Q: What does r2SCAN give for HZO (HfZrO4) (I4_1md)?
A: The refractive indices for light polarised (across c) is 2.083 and the refractive indices for light polarised (along c) is 2.210.

Task: estimate the r²SCAN+rVV10 result for NaPuI4 (C2/m).
Answer: sizes of spin moments (with spin-orbit coupling, Pu) 4.74 μB

Task: estimate the r2SCAN result for Sr2RhPd3Ge4 (P-4m2).
Answer: formation energy -0.72 eV per atom

Task: estimate the r2SCAN result for TiFePt6 (P4/mmm).
Answer: shear modulus 106 GPa, Young's modulus 279 GPa, Poisson ratio 0.32, density 17.8 g/cm³, hydrostatic bulk modulus 254 GPa and universal anisotropy index 0.31

Task: estimate the r²SCAN+U result for Ag2NiCl4 (Cmmm).
Answer: net magnetic moment 0.00 μB per atom

Q: What does r2SCAN give for the (1 2 1) facet of wadsleyite (magnesium orthosilicate) (Imma)?
A: The surface energy is 1.74 J/m².

Task: estimate the PET-OMat-S (machine-learned potential) result for In4GaPSb4 (R3m) (remark: without LO-TO splitting).
Answer: highest zone-center phonon frequency 284 cm⁻¹

Task: estimate the r2SCAN result for CdZn4Se4S (Imm2).
Answer: energy above hull 13 meV/atom, cohesive energy 2.85 eV/atom and density 5.17 g/cm³